Simulation summary

Calculations on the $\mathrm{Se_{Te}}$ defect in skippenite (Bi$_2$TeSe$_2$) (space group R$\bar{3}$m, No. 166) (at the allowed chemical potentials that minimize its formation energy) with r²SCAN+rVV10 with HSE06 band edges (remark: Its formation energy is below zero at every Fermi level, so either the crystal takes up this defect in bulk, or a competing phase that would limit it isn't listed) yield a defect formation energy ΔH$_D$,q (q = +2, E$_F$ = E$_V$) of -0.25 eV and a defect formation energy ΔH$_D$,q (q = 0, E$_F$ = E$_V$) of -0.12 eV.
With r²SCAN with HSE06 band edges, we obtain for the $\mathrm{Zr_{La}}$ defect in La$_4$Si$_2$O$_7$S$_3$ (space group I4$_1$/amd, No. 141) (16h position, fractional coordinates 0, 0.01, 0.34, optimal growth conditions for forming this defect) (remark: further charges may be stable) a defect formation energy ΔH$_D$,q (q = +2, E$_F$ = E$_V$) of -0.40 eV, a defect formation energy ΔH$_D$,q (q = +1, E$_F$ = E$_V$) of -0.64 eV, a defect formation energy ΔH$_D$,q (q = 0, E$_F$ = E$_V$) of 2.13 eV, a defect formation energy ΔH$_D$,q (q = -1, E$_F$ = E$_V$) of 5.09 eV and a defect formation energy ΔH$_D$,q (q = -3, E$_F$ = E$_V$) of 12.59 eV.